Computed values

O6 Pb1 Se2 [P2_1/c], holes in the valence band by r2SCAN with spin–orbit coupling => Seebeck coefficient at 900 K (doping 1e+18 per cm³) 762 μV/K, Seebeck coefficient at 900 K (doping 1e+19 per cm³) 564 μV/K, Seebeck coefficient at 900 K (doping 1e+20 per cm³) 366 μV/K, Seebeck coefficient at 900 K (doping 1e+21 per cm³) 177 μV/K
C7H8BNO2 [P2_12_12_1] by HSE => calculated least direct gap 4.71 eV, calculated band gap with spin-orbit coupling 4.67 eV
a-AlSiPOx (Al:Si:P = 55:26:19) by r2SCAN+rVV10 (remark: a learned potential made the glass) => mean Born charge (Al) 2.77 e, mean Born charge (O) -1.66 e, mean Born charge (P) 3.54 e, mean Born charge (Si) 3.20 e
YAu2 [I4/mmm], (001) surface, 8.9 Å film by PET-MAD-S 1.6 (machine-learned potential) => surface energy 1.25 J/m²
strontium nitrate (Sr(NO3)2) [Pa-3], (110) slab by r2SCAN+rVV10 => surface energy 0.43 J/m²
B1 La1 N2 [P-1] by GW (G₀W₀@r2SCAN) => quasiparticle weight at valence top 0.77, quasiparticle weight at conduction bottom 0.80
Ga3 Rh2 Sr1 [P6/mmm] by r²SCAN => unscreened plasma energy of free electrons 4.55 eV, least unscreened plasma energy over polarisations 3.60 eV, lowest plasmon 14.36 eV, sunlight absorbed by an opaque piece 44 %, daylight through a 10 nm film 35 %, width of hyperbolic range 0.00 eV
Ag3 C6 K1 Mn1 N6 [P312] by r²SCAN => mean Bader basin volume (K) 20.7 Å³, mean Bader basin volume (Ag) 24.2 Å³, mean Bader basin volume (Mn) 10.0 Å³, mean Bader basin volume (C) 13.5 Å³, mean Bader basin volume (N) 20.6 Å³
BaAuH2 [P21/c] by r²SCAN => mean Bader basin volume (Ba) 26.1 Å³, mean Bader basin volume (Au) 29.1 Å³, mean Bader basin volume (H) 9.5 Å³
amorphous Sb56Ge8S36 by r2SCAN+rVV10 (remark: a learned potential made the glass; this method failed its lab check; its conductivities tend to be low) => Allen-Feldman thermal conductivity at 300 K 0.164 W/(m K), thermal diffusivity at 300 K 0.121 mm²/s
ordered Ba0.2Sr0.8TiO3 [P4/mmm] by r²SCAN => mean Bader charge (Ba) 1.56 e, mean Bader charge (Sr) 1.63 e, mean Bader charge (Ti) 2.34 e, mean Bader charge (O) -1.32 e
Ba2CaSi4B2O14 [I-42m] by diffusion Monte Carlo on cohesion (with LDA's fixed nodes, against r2SCAN) => correction by diffusion Monte Carlo to the cohesive energy 0.03 eV per atom